First-principles data

compound; space group; system; method; remark; result
Na3Sr2PaS6 (sodium strontium protactinium sulfide); C2/m; -; r2SCAN+SOC; -; r²SCAN energy gap with spin-orbit interaction 2.20 eV
Fe-Co-Zn compound Fe2CoZn; P4/mmm; -; r²SCAN; -; "magnetic moment on the iron atom 2.79 μB; magnetic moment on the cobalt atom 1.84 μB; magnetic moment on the zinc atom -0.09 μB"
Ti-Mo-Fe compound TiMo3Fe8; P3m1; -; r²SCAN; -; net magnetic moment μ 1.70 μ_B/atom
Ir2Zn6Ga; C2/m; -; r²SCAN; -; ρλ along the worst axis 15.3 ×10⁻¹⁶ Ω m²
Cu2MnTe2 (copper manganese telluride); P2/c; -; r2SCAN+rVV10; -; "largest local moment 4.26 μB; saturation magnetization 0.00 T"
Sr5Rh6O18; Im-3; -; r²SCAN; -; "chroma in the L*a*b* color space 4; perceptual lightness L* 57; color coordinate a* -3; b* -2; flat-surface solar absorptance 75 %; visible light transmittance of a film 10 nm thick 63 %"
Pm-3m RuAl(110) on P4mm BaTiO3(100); -; -; r2SCAN+rVV10 with HSE06 band edges; this method failed a lab check: a barrier's change between two metals on one substrate; "Φ_Bn 0.500 eV; Φ_Bp 2.78 eV"
HfO2; Pca21; Sc on Hf's site next to Ti on Hf's site; HSE; "the host may rearrange around Sc_Hf–Ti_Hf(+1); the host may rearrange around Sc_Hf(+1)"; complex binding energy (energy released on pairing) for Sc_Hf⁺ + Ti_Hf⁰ -> (Sc_Hf-Ti_Hf)⁺ 0.19 eV
SrInAlTe4; P4/nbm; electrons; HSE06+SOC; -; "max. power factor/τ (Seebeck magnitude ≥ 100 μV/K, T = 300 K) 2.4 ×10¹⁰ W/(m K² s); max. power factor/τ (Seebeck magnitude ≥ 100 μV/K, T = 600 K) 11 ×10¹⁰ W/(m K² s); max. power factor/τ (Seebeck magnitude ≥ 100 μV/K, T = 900 K) 29 ×10¹⁰ W/(m K² s)"
K3TaF8 (potassium tantalum fluoride); P63mc; F 1s core level; HSE; -; core-level binding energy referenced to the VBM 681.19 eV
RhCu3Zn6; P21/m; -; r²SCAN; -; "plasma frequency ω_p 5.21 eV; Fermi-surface rms average of v_F 7.33 ×10⁵ m/s; product of electrical resistivity ρ and carrier mean free path λ 14.1 ×10⁻¹⁶ Ω m²; lowest plasma frequency ω_p 4.40 eV; ħω_p (max) 5.83 eV; best-axis ρλ 11.6 ×10⁻¹⁶ Ω m²"
Zn-Al compound Zn4Al3; P63/m; (0001) surface plane, film thickness 11.5 Å; DFT-LDA; -; E_vac − E_F 4.22 eV
monoclinic Ga2O3; -; native O interstitial complexed with substitutional F on the O site; PBE0; F_O–O_i(-1) has rearranged away from the named sites; complex binding energy (energy released on pairing) for F_O⁺ + O_i²⁻ -> (F_O-O_i)⁻ 2.86 eV
C6H2B2Cl2O4; P-1; -; DFT-LDA; -; enthalpy of formation -0.89 eV atom⁻¹
Ti-Ta-Fe compound Ti2TaFe3; P4/mmm; -; r²SCAN; -; "absorption cross section per particle volume (C_abs/V) for a small sphere immersed in water, 400 to 700 nm 9.3 μm²/μm³; absorption cross section per particle volume (C_abs/V) for a small sphere immersed in water, 700 to 1350 nm 4.2 μm²/μm³"
Zr4P3O; Cmmm; [001]–[010] shear strain: +3.6%; MS-PBEl; -; calculated energy gap 0.00 eV
Ca-Sc-Ag-In compound CaScAgIn; F-43m; -; r²SCAN; metallic, and in good metals electrons carry most of the heat; "ratio of bulk to shear moduli (K/G) 2.67; P-wave velocity V_P 4.02 km s⁻¹; shear sound velocity 2.01 km s⁻¹; average elastic wave velocity v_m 2.25 km s⁻¹; Debye temp. 233 K; minimum phonon thermal conductivity 0.54 W/(m K)"
SrLaCoO4 (strontium lanthanum cobalt oxide); I4mm; 300 K; r2SCAN+U; -; "lattice contribution to the thermal conductivity parallel to a 7.8 W/(m K); lattice thermal conductivity κ_l in the b direction 7.8 W/(m K); lattice thermal conductivity along the c axis 6.4 W/(m K)"
Ca3Ga2N4 (calcium gallium nitride); C2/c; -; HSE; -; enthalpy of formation -0.76 eV atom⁻¹
MnSb4 (manganese antimonide); C2/m; -; r2SCAN+rVV10; -; highest spin moment in any atom-centred sphere 3.82 μB
wurtzite AlN; -; N-site vacancy; HSE; another spin is within 0.1 eV; spin magnetic moment in the -1 charge state 0 μB
AgIn2SbTe2; Cmc21; In-site vacancy; HSE; further charges may be stable; "charge-state transition level (0/−) referenced to the VBM 0.07 eV; charge-state transition level (0/−) under the CBM 0.40 eV; charge-state transition level (−/2−) referenced to the VBM 0.20 eV; charge-state transition level (−/2−) under the CBM 0.27 eV"
Cu2HfTe2Se; C2/m; -; HSE; -; "calculated smallest valence-to-conduction band separation at the same k-point 0.74 eV; calculated E_g^SOC 0.45 eV; calculated min. direct gap (incl. SOC) 0.66 eV"
Hf-Cu-Zn compound HfCu2Zn; P63/mmc; -; r²SCAN; -; compression modulus 143 GPa